Formula & Symmetry & Theory & Result \\
\hline
monoclinic CeLiClF₄ & C2/m, #12 & DFT-r2SCAN & unit cell volume 481.0 Å³; number of atoms in the cell 28 \\
NbPtGe & Pnma & DFT-r2SCAN & volume of the unit cell (Z = 4) 192.4 Å³ \\
rhombohedral Ni₅Ba₆O₁₅ & R32, #155 & DFT-PBEsol & cell volume V (hexagonal axes, 78 atoms) 1058 Å³ \\
Cu3In & Pm-3m & DFT-r2SCAN & unit cell volume 55.28 Å³; number of atoms in the cell 4; volume per atom 13.82 Å³ \\
trigonal GaAuSe₂ & P3m1, #156 & PET-MAD-S 1.6 (machine-learned potential) & conventional cell volume (4 atoms) 102.0 Å³; volume per atom 25.51 Å³ \\
tetragonal CuFe₂Mn₂ & P4/mmm, #123 & DFT-r2SCAN & volume of the unit cell (20 atoms) 253.2 Å³; volume per atom 12.66 Å³ \\
Sc2PtNiZn4 & Amm2 & DFT-r2SCAN & unit cell volume 257.1 Å³; number of formula units Z 2 \\
hexagonal Ga₂InSb₃ & P6₃mc, #186 & DFT (LDA) & unit cell volume 357.3 Å³; number of formula units Z 2 \\
tetragonal NbZrSc₂O & P4/mmm, #123 & DFT-r2SCAN & volume of the conventional unit cell 87.30 Å³; number of atoms in the cell 5 \\
ullmannite-type IrSbSe & - & DFT-r2SCAN & unit cell volume (Z = 4) 241.7 Å³ \\
B2 RhSc & Pm3̄m, #221 & DFT-r2SCAN & unit cell volume 33.10 Å³; number of formula units Z 1 \\
orthorhombic Zn₂MgLa & Amm2, #38 & DFT-r2SCAN & cell volume 187.7 Å³; number of atoms in the cell 8 \\
trigonal Ni₆NdCa & P3m1, #156 & DFT-r2SCAN & cell volume V 347.0 Å³; number of formula units Z 3 \\
tetragonal PdBaTe₂ & I4̄m2, #119 & SevenNet-l3i5 (machine-learned potential) & unit cell volume (Z = 2) 253.0 Å³ \\
orthorhombic AgLaBaO₂ & Cmcm, #63 & DFT-r2SCAN & conventional cell volume 512.8 Å³; number of formula units Z 4 \\
orthorhombic Fe₂Ca₃O₅Br₂ & Imm2, #44 & r2SCAN+U & volume of the conventional unit cell 387.6 Å³; number of formula units Z 2 \\
AgTi3Se6 & P-31m & DFT-r2SCAN & unit-cell volume (10 atoms) 224.3 Å³ \\
NiAs-type scandium monotelluride & P6₃/mmc, #194 & SevenNet-0 (machine-learned potential) & unit cell volume (Z = 2) 102.4 Å³; volume per atom 25.60 Å³ \\
orthorhombic AgTi₂ & Cmmm, #65 & EAM (force field) & unit cell volume 214.9 Å³; number of atoms in the cell 12 \\
cubic rubidium silver bismuth chloride (Rb₂AgBiCl₆) & Fm3̄m, #225 & DFT-r2SCAN & cell volume V (40 atoms) 1236 Å³ \\
triclinic Ta₂Tl₄S₁₁ & P1̄, #2 & r2SCAN+D3 & cell volume (34 atoms) 870.4 Å³ \\
tetragonal Ba₈Se₅S₂ & I4/mmm, #139 & SCAN & cell volume V (Z = 2) 1136 Å³ \\
tetragonal Rh₃Nb₂ & I4/mmm, #139 & DFT-PBEsol & cell volume V (10 atoms) 153.7 Å³; volume per atom 15.37 Å³ \\
tetragonal Pt₈Sc₂P & P4/mmm, #123 & SevenNet-l3i5 (machine-learned potential) & unit cell volume (Z = 1) 175.7 Å³; volume per atom 15.97 Å³ \\